DFT results

1. Cs₂AgI (space group Fm-3m): r2SCAN+rVV10 net magnetisation 0.00 μB per formula unit